Calculated properties

* Sr2Pt7ZnP3 (space group I-4m2, tetragonal): r2SCAN hull distance 8 meV per atom, cohesive energy per atom 5.12 eV atom⁻¹, DOS at the Fermi level 0.41 per eV per atom, Sommerfeld parameter γ from the bare DOS at E_F 12.7 mJ/(mol K²), D_calc 12.51 g cm⁻³, formation enthalpy with spin-orbit coupling -0.857 eV atom⁻¹
* Mg3Cu2Ga3 (space group Cmcm): r2SCAN hull distance 45 meV per atom, cohesive energy per atom 2.85 eV atom⁻¹, DOS at the Fermi level 0.31 per eV per atom, Sommerfeld parameter γ from the bare DOS at E_F 5.84 mJ/(mol K²), D_calc 5.01 g cm⁻³